{"formula": "ScMoO₃", "sg": "P1̄", "xc": "r²SCAN", "volume of the conventional unit cell [Å³]": 115.5, "number of atoms in the cell": 10, "volume per atom [Å³]": 11.55}
{"formula": "SrSiF₆", "sg": "Fm3̄m", "xc": "r²SCAN", "volume of the conventional unit cell (32 atoms) [Å³]": 551.0}
{"formula": "BeZnGe₂As₄", "sg": "I4̄", "xc": "HSE", "volume of the conventional unit cell (Z = 2) [Å³]": 339.0, "volume per atom [Å³]": 21.19}
{"formula": "SnS", "sg": "Cmc2₁", "xc": "r2SCAN+rVV10", "volume of the conventional unit cell [Å³]": 197.4, "number of atoms in the cell": 8}
{"formula": "TaNbAsP", "sg": "Imm2", "xc": "GGA-PBEsol", "volume of the conventional unit cell [Å³]": 130.3, "number of formula units Z": 2}
{"formula": "Ti2V2Si3Ge", "sg": "Pm", "xc": "r²SCAN", "volume of the conventional unit cell [Å³]": 113.5, "number of formula units Z": 1, "volume per atom [Å³]": 14.19}
{"formula": "HfZr₂Se₃Te₃", "sg": "P3m1", "xc": "rev-vdW-DF2", "volume of the conventional unit cell (9 atoms) [Å³]": 251.5}
{"formula": "Mg₂Al₃Si₅", "sg": "Pm", "xc": "r²SCAN", "volume of the conventional unit cell (10 atoms) [Å³]": 188.1}
{"formula": "Sc11Ga20TcO48", "sg": "F222", "xc": "r2SCAN0", "volume of the conventional unit cell [Å³]": 3373, "number of formula units Z": 4}
{"formula": "Li₂CuGe", "sg": "F4̄3m", "xc": "GGA-PBE", "volume of the conventional unit cell (16 atoms) [Å³]": 212.0}
{"formula": "Li₃LaPd₂", "sg": "C2/m", "xc": "r²SCAN", "volume of the conventional unit cell (24 atoms) [Å³]": 451.2, "volume per atom [Å³]": 18.80}
{"formula": "In4Al3P4As3", "sg": "R3m", "xc": "PET-MAD-S 1.6 (machine-learned potential)", "volume of the conventional unit cell (hexagonal axes, Z = 3) [Å³]": 1028, "volume per atom [Å³]": 24.49}